Calculated properties

formula & symmetry & theory & result \\
\hline
Ge3PtSr3 & C2/m, no. 12 & DFT (r2SCAN) & cell volume (Z = 4) 729.1 Å³ \\
Ag2PbHfSe4 & C2 & SevenNet-l3i5 (machine-learned potential) & cell volume V 499.9 Å³; number of formula units Z 2; volume per atom 31.25 Å³ \\
AlCs2H6Na & Fm-3m, no. 225 & DFT (LDA) & cell volume V (Z = 4) 579.4 Å³ \\
Ba2F4MoO3 & Cc, no. 9 & DFT (r2SCAN) & unit-cell volume 626.0 Å³; number of formula units Z 4 \\
Heusler ZrNi2Ga & Fm-3m & DFT-PBEsol & volume of the conventional unit cell (Z = 4) 219.6 Å³ \\
Co3AsO6 & R3 & r²SCAN+U & conventional cell volume (hexagonal axes, Z = 3) 288.6 Å³ \\
CuFeLaSi2 & I-4m2, no. 119 & DFT (r2SCAN) & cell volume 171.4 Å³; number of formula units Z 2 \\
F3LiMoNa2O3 & R3, no. 146 & vdW-DF3-opt1 & conventional cell volume (hexagonal axes) 364.5 Å³; number of formula units Z 3; volume per atom 12.15 Å³ \\